Q: What does r2SCAN+rVV10 give for Mg₉FeO₁₂H₂ [P3m1, trigonal]?
A: The total spin moment is 0.00 μB per formula unit.

Task: estimate the PBE result for PtCoMoTi [F4̄3m, cubic] (remark: not the ground state).
Answer: magnetic moment 0.71 μB/formula unit

Task: estimate the r2SCAN+rVV10 result for HgAg₂SiTe₃Se [P1, triclinic].
Answer: total spin moment 0.00 μB/formula unit

Q: What does r2SCAN give for Cu₃SmBa₂O₆ [P4/mmm, tetragonal] (remark: 4f moments left out)?
A: The net magnetic moment is 0.00 μB per formula unit.

Q: What does r2SCAN give for RuMg₂ [I4/mmm, tetragonal]?
A: The net moment is 0.00 μB/formula unit.

Q: What does r2SCAN+D4 give for NH4SbCl6 [C2/c]?
A: The net magnetic moment per formula unit is 0.00 μB.

Task: estimate the r2SCAN result for dichromium pentoxide [C2/c, monoclinic].
Answer: net magnetic moment 2.00 μB/formula unit

Task: estimate the r2SCAN result for KBa2CrNbReO9 [P63mc] (remark: the magnetic order is undecided).
Answer: magnetic moment 1.00 μB per formula unit

Task: estimate the r2SCAN result for Ni₆La₂Ca [P6/mmm, hexagonal].
Answer: total magnetic moment 0.00 μB/formula unit

Q: What does LAK give for praseodymium oxybromide [P4/nmm, tetragonal] (remark: other calculations of this phase find no net moment)?
A: The magnetic moment per formula unit is 2.00 μB.

Q: What does r2SCANh give for TbCuTe2 [P3m1] (remark: 4f moments left out)?
A: The net moment is 0.00 μB/formula unit.

Task: estimate the HSE06 result for ScHfCo2 [P4/mmm].
Answer: total spin moment 1.07 μB per formula unit

Q: What does r2SCAN give for NpBiO₄ [P4/mmm, tetragonal]?
A: The total magnetic moment per formula unit is 2.00 μB.

Q: What does PBEsol give for ErMg2 [P63/mmc] (remark: other calculations of this phase find no net moment)?
A: The magnetic moment per formula unit is 2.44 μB.

Task: estimate the r2SCAN result for Ti₂BiO₄ [C2/c, monoclinic].
Answer: total spin moment per formula unit 0.00 μB

Q: What does PBEsol give for GaFe₅ [Cmmm, orthorhombic]?
A: The net moment is 10.67 μB per formula unit.

Task: estimate the r2SCAN+rVV10 result for CdCu₂GeSe₃S [Cm, monoclinic].
Answer: total magnetic moment per formula unit 0.00 μB

Q: What does r2SCAN give for Al₂Li₃Na₃F₁₂ [Ia3̄d, cubic]?
A: The net moment is 0.00 μB per formula unit.

Q: What does r2SCAN give for Sr2Pd4Zn5 [Fmmm]?
A: The net moment is 0.00 μB per formula unit.

Task: estimate the r2SCAN result for OsCoFeSi [F4̄3m, cubic].
Answer: total magnetic moment 4.98 μB/formula unit

Task: estimate the PBEsol result for Ni₅Pt₄Fe₃ [Pmmm, orthorhombic] (remark: another spin order may be lower).
Answer: total magnetic moment 13.57 μB per formula unit

Q: What does HSEsol give for zinc-blende silver iodide?
A: The net moment is 0.00 μB/formula unit.

Q: What does r2SCAN+U give for CuAgSr₂O₄ [C2/m, monoclinic]?
A: The magnetic moment is 0.00 μB per formula unit.

Q: What does r2SCAN+rVV10 give for LiV₂Mo₂O₁₂As [P2₁/c, monoclinic]?
A: The magnetic moment per formula unit is 0.00 μB.